compound; space group; functional; volume of the conventional unit cell (48 atoms) [Å³]
copper indium tungsten oxide CuInW2O8; C2/c, No. 15; MACE-MPA-0 (machine-learned potential); 591.9